Computed values

compound; symmetry; case; method; result; experimental value
α-quartz silica; -; As_{Si}-Mg_{Si}; r2SCAN; trap level Et − Ev (0/-) 1.52 eV; -
SrAlSiH; P3m1; -; r2SCAN; B0 56 GPa; -
monoclinic HfScCu2Si2; P2_1/m; -; PBEsol; mean atomic volume 15.0 A^3/atom; -
trigonal Y3C2; P-3m1; -; r2SCAN+rVV10; "C11 169 GPa; C12 46.5 GPa; C13 14.9 GPa; C33 81.1 GPa; C44 10.7 GPa; C14 -2.0 GPa"; -
trigonal NbVCl6; P-31m; -; HSE06; calculated VBM–CBM gap 1.45 eV; -
K3La3CeSe8; R-3m; -; r2SCAN+rVV10 shifted to the HSE06 gap; "n(E ⊥ c) at 589 nm 2.56; RI at 589 nm (along c) 2.23"; -
Mo2B; Fddd; -; r2SCAN; "mass density 9.24 g/cc; ΔE vs. competing phases 34 meV atom⁻¹; atomisation energy per atom 6.13 eV/atom; density of states at the Fermi energy 0.60 per eV per atom"; Mo2B (CuAl2 type, I4/mcm): density 9.31 g/cm³ (X-ray density)
triclinic C10H9Mo2N3O8; P-1; -; r2SCAN+rVV10; "me* (2° from [100]) 1.9 m_0; electron effective mass at 11° from the b axis 47 m_0"; -
rhombohedral Ag3SF; R3; -; r2SCAN; "ab-plane effective electron mass 0.31 m_0; conduction-band effective mass along c 0.33 m_0"; -
orthorhombic LuCoAl4; Cmcm; -; PBEsol; mean atomic volume 16.3 A^3/atom; -
Fe6Ga2B; Fm-3m; (110) surface; r2SCAN; γ_surf 2.04 J/m²; -
tetragonal Ni2AlO4; I4_1/amd; Co_{Al}, 1/4 substitution; mBEEF; "density of states N(E) averaged over approximately EF ± 0.4 eV 0.387 states/eV per atom; electron spin polarization in an energy window around EF 95.30 %; total spin moment per cell 14 μB; highest spin magnetic moment among all atomic sites 2.379 μB"; -